Calculated properties

1. MgCu$_{2}$SiS$_{4}$ in I$\bar{4}$2m, (001) face, outermost layer a half-occupied layer of Cu, subsurface 2 S, from the bulk band edges: r2SCAN surface ionization energy 5.0 eV
2. AlZnPS in R3m, (11$\bar{2}$0) face, outermost layer AlZnPS, subsurface AlZnPS: r2SCAN calculated gap at face 2.28 eV
3. kesterite Cu2ZnSnSe4 in I-4: HSE06 + SOC undoped carriers of each sign (600 K) 1e+16 per cm³, undoped carriers of each sign (900 K) 2.6e+17 per cm³
4. ZnO in P6$_{3}$mc, vanadium substituting for zinc, Wyckoff site 2b, x = 1/3, y = 2/3, z = 0.83: r2SCAN with HSE06 band edges (remark: further charges may be stable) unpaired electrons (charge +3) 0.00, unpaired electrons (charge +2) 1, unpaired electrons (charge +1) 2
5. Ag$_{5}$AsSe$_{6}$ in C2/m: HSE06 calculated band gap 0.0 eV
6. P63/mmc MoSe2(0001) on Fd-3m Si(111), fit 2: r2SCAN+rVV10 with HSE06 band edges valence offset (film less substrate) -0.256 eV, conduction offset (film less substrate) 0.0299 eV
7. Sb(TeO3)Cl in Pnma: r2SCAN+rVV10 bulk over shear modulus 2.57, longitudinal sound speed 3.25 km/s, transverse sound speed 1.65 km/s, mean sound speed 1.84 km/s, Debye temperature 209 K, minimum lattice thermal conductivity 0.53 W/(m K)
8. Au$_{2}$Pt$_{3}$Ba in P6/mmm: r2SCAN formation energy -0.6 eV per atom
9. ScBi$_{2}$S$_{4}$Br in C2/m: HSE06 calculated least direct gap 2.63 eV, calculated band gap with spin-orbit coupling 1.98 eV, calculated least direct gap with spin-orbit coupling 2.02 eV
10. Ir2MnGa in P4/mmm: r2SCAN nearest neighbours (Ir–Ga) 2.62 Å, nearest neighbours (Ir–Mn) 2.62 Å
11. Sr3Al3Ge2SbO14 in P321, holes: r2SCAN + SOC (remark: The holes are so heavy that they may hop rather than move in bands, which the calculation assumes) highest power factor over relaxation time (300 K) 11 ×10¹⁰ W/(m K² s), highest power factor over relaxation time (600 K) 15 ×10¹⁰ W/(m K² s), highest power factor over relaxation time (900 K) 15 ×10¹⁰ W/(m K² s)
12. LaN(100) contacted by Ag(100): r2SCAN+rVV10 with HSE06 band edges (remark: this method failed a lab check: a barrier's change between two metals on one substrate) electron barrier -0.313 eV, hole barrier 0.955 eV
13. Ag2BeSnS4 in I-4, S vacancy, in the growth that favours it most: r2SCAN with HSE06 band edges formation energy with Fermi level in mid gap 1.36 eV
14. NbMoS3Se in P3m1, +1.5% uniaxial strain along [11-20], other dimensions held: r2SCAN+D3(BJ) lowest optical phonon at the zone centre (negative if imaginary) 25.18 cm⁻¹
15. In6P3NSb2 in P3m1: HSE06 density of states within about 0.4 eV of the Fermi level 0.074 states/eV per atom
16. TiTaC2 in I41/amd, N substituting for C, 1 in 16: r2SCAN lattice constant a 4.393 Å, lattice constant c 8.798 Å, mean distance from the doped site to its 6 nearest neighbours 2.224 Å, change in volume per atom -0.332 %
17. SrBaOTe in P4/nmm, (1+1) SL: PBEsol formation energy -2.3 eV per atom
18. YCeH$_{4}$ in P4/mmm: r2SCAN volume 13 Å³ per atom
19. AlB2-type YB$_{2}$ in P6/mmm, at T = 300 K: r2SCAN median free path (heat carriers) 150 nm, median speed (heat carriers) 4.3 km/s, median lifetime (heat carriers) 33 ps
20. Ba2MnTiO6 in Fm-3m: r2SCAN+U largest spin moment within a sphere 2.64 μB
21. O3-RhNaO$_{2}$ in R$\bar{3}$m, at T = 600 K: r2SCAN median speed (heat carriers along the best direction) 3.2 km/s, median lifetime (heat carriers along the best direction) 6.8 ps
22. Zn$_{2}$SiSe$_{4}$ in I$\bar{4}$2m: r2SCAN's bands fitted to HSE06's (with spin-orbit coupling) band gap of the bands used, in HSE06 with spin-orbit coupling 3.18 eV
23. MgCdTe2 in R3m: r2SCAN lowest optical phonon at the zone centre (negative if imaginary) 33.19 cm⁻¹, mean lattice thermal conductivity at 300 K 6.491 W/(m K), lattice thermal conductivity across the c axis at 300 K 6.877 W/(m K), lattice thermal conductivity along the c axis at 300 K 5.720 W/(m K), mean lattice thermal conductivity at 300 K with a single isotope of each element 6.664 W/(m K)
24. GaInBaTe$_{4}$ in P$\bar{4}$2m: PBEsol formation energy -0.8 eV per atom